According to r²SCAN, Ca3LaZrNb3O12 (Pc, no. 7) has a shear modulus of 73 GPa and a Young's modulus of 191 GPa. According to HSE06, Cd2SnS2Te (I4/mmm, no. 139) has a density of states within about 0.2 eV of the Fermi level of 0.072 states/eV per atom. According to r²SCAN, the (101) face of lithium manganese oxide LiMn3O6 (Cm, no. 8) (remark: may be polar) has a surface energy of 0.94 J/m². At the r²SCAN+rVV10 level, P63/mmc Ti(10-10) on I4122 CdAs2(110) shows a shortest distance across of 2.46 Å and an interface dipole of 0.03 eV. According to HSE06, the hafnium nitride HfN (P63/mmc, no. 194) has a computed band gap of 0.00 eV. As measured, HfN (Fm-3m) has a band gap of 0 eV (a metal, no gap). At the PBEsol level, Ti2CuAl3 (R-3m) (+2.25% biaxial strain in the (11-20) plane) (remark: without LO-TO splitting) shows a top optical phonon of 528 cm⁻¹. According to r²SCAN+U, the bismuth uranium oxide BiU3O4 (P4/mmm, no. 123) has a mean Bader charge (Bi) of -1.24 e, a mean Bader charge (U) of 2.21 e and a mean Bader charge (O) of -1.34 e. At the r²SCAN+rVV10 level, LuSb3O9 (Cc) shows a net moment of 0.00 μB per atom. According to HISS, CuPS4 (P-1, no. 2) has a computed band gap of 2.04 eV. At the r²SCAN+rVV10 level, Li2LaNpTe4 (P2/m) shows a distance to the next valence band of its spin of 0.13 eV. At the r²SCAN+rVV10 with HSE06 band edges level, interstitial H in SiSeS (P21/c) shows a transition level above valence band (+1/-1) of 1.95 eV and a transition level below conduction band (+1/-1) of 1.75 eV. According to mTASK, Ca5AsP7 (Cm, no. 8) has a computed smallest direct gap of 2.243 eV. At the r²SCAN level, Sc2PtCu2 (I4/mmm) (-1.6% uniaxial strain along [110]) shows a volume of 15.9 Å³ per atom. According to r²SCAN with HSE06 band edges, O-site N (NO) in TiSiO4 (F-43m, no. 216) has a unpaired electrons (charge +1) of 2, a unpaired electrons (charge 0) of 1 and a unpaired electrons (charge -1) of 0.00. According to LAK, ordered HfGe0.75Sn0.25 (Cmm2, no. 35) has a reflectance at 589 nm of 47.55 %, a refractive index at 589 nm of 3.330, an extinction coefficient at 589 nm of 2.578, a refractive index at 193 nm of 1.740 and an extinction coefficient at 193 nm of 2.582. According to r²SCAN+rVV10, the strontium calcium nitride Sr2CaN (Immm, no. 71) has an electrons per atom (filled shells, N 2p) of 4.9 and a band centre from the Fermi level (filled shells, N 2p) of -2.04 eV.